DFT results

Al4BaSe7 [#31] by r2SCAN+rVV10 -> number of 5p electrons per barium atom in filled states 6.0, mean energy of the filled barium 5p states measured from the valence band edge -12.89 eV, number of 3p electrons per aluminum atom in filled states 1.7, number of 4p electrons per selenium atom in filled states 4.7, mean energy of the filled selenium 4p states measured from the valence band edge -2.17 eV